Simulation summary

HfS3(001)/LuNbO4(010) | r2SCAN+rVV10 | ideal work of separation (W_sep) 0.345 J m⁻² | minimum distance across the interface d_min 3.09 Å | dipole potential step across the interface -0.322 eV